## C7H6AuCl3N2 (Cc)
r2SCAN+rVV10 results
CBM effective mass: 3.40 mₑ

## BiNa2Cs (Fm-3m, no. 225)
r2SCAN results
CBM effective mass: 0.07 mₑ

## IrMgF6 (R-3, no. 148)
r2SCAN results
CBM effective mass: 15.00 mₑ

## Ba2Cd2O2SeS (P3m1)
r2SCAN+rVV10 results
CBM effective mass: 0.27 mₑ

## C26H16CuN4O4 (P-1, no. 2)
r2SCAN+rVV10 results
CBM effective mass: 23.00 mₑ

## YAlSe3 (Cmc21)
r2SCAN+rVV10 results
CBM effective mass: 0.65 mₑ

## KAsSeS (Cc, no. 9)
r2SCAN+rVV10 results
CBM effective mass: 0.69 mₑ

## AgYSe2 (P212121, no. 19)
r2SCAN results
CBM effective mass: 0.98 mₑ

## C5H5NO3S (P21/c, no. 14), 6 GPa
rMS-RPBEl results
CBM effective mass: 1.67 mₑ

## PaGaBaO5 (C2/c, no. 15)
r2SCAN results
CBM effective mass: 36.00 mₑ

## Pa3SiN6 (Cmc21, no. 36)
r2SCAN results
CBM effective mass: 5.80 mₑ

## C16H19CrS2 (P-1)
r2SCAN+rVV10 results
CBM effective mass: 8.10 mₑ

## ZnCu2O4 (P-1, no. 2)
r2SCAN results
CBM effective mass: 1.40 mₑ

## Al2S2Se (I41md, no. 109)
HSE06 results
CBM effective mass: 0.39 mₑ

## Ti3K4S14 (C2/c, no. 15)
r2SCAN results
CBM effective mass: 2.50 mₑ

## Cd2AuAg3O8 (P-1, no. 2)
r2SCAN results
CBM effective mass: 2.84 mₑ

## HoNd2Cs3O6 (C2/m, no. 12)
r2SCAN results
CBM effective mass: 0.50 mₑ

## CoCd4Po5 (I-4)
r2SCAN+rVV10 results
CBM effective mass: 0.09 mₑ

## lanthanum yttrium oxide (Imma, no. 74)
HSE06 results
CBM effective mass: 0.68 mₑ

## ThAg2Rb2S4 (C2/m, no. 12)
rev-vdW-DF2 results
CBM effective mass: 0.41 mₑ

## AgCuNa4P2 (C2/m, no. 12)
r2SCAN results
CBM effective mass: 0.31 mₑ

## Hf2TiS2Se4 (C2, no. 5)
r2SCAN+rVV10 results
remark: doubtful
CBM effective mass: 0.59 mₑ

## Al2AuCuSe4 (I-42m, no. 121)
r2SCAN results
CBM effective mass: 0.13 mₑ

## rhombohedral CdUO4
HSE06 results
CBM effective mass: 3.07 mₑ

## sodium tin trichloride (R3c, no. 161)
PBEsol results
CBM effective mass: 0.93 mₑ

## 36H-silicon carbide, sheared by +2.25% between the [0001] and [11-20] axes
r2SCAN results
CBM effective mass: 0.51 mₑ
expt.: unstrained SiC (phase not stated): electron mass = 0.6 m_e

## Ag3FrF6 (P1, no. 1)
r2SCAN results
CBM effective mass: 0.90 mₑ

## kasolite (PbUSiO6·H2O)
r2SCAN results
CBM effective mass: 32.00 mₑ

## AgKRb2F5 (C2/m, no. 12)
r2SCAN results
CBM effective mass: 0.80 mₑ

## Rb3Ba2US6 (C2/m)
r2SCAN+rVV10 results
CBM effective mass: 6.10 mₑ

## Ba2As6O11 (P-1, no. 2)
r2SCAN results
CBM effective mass: 3.60 mₑ

## Cd2CaC3N6 (C2/m, no. 12)
r2SCAN results
remark: doubtful: two programs disagree under PBEsol
CBM effective mass: 0.69 mₑ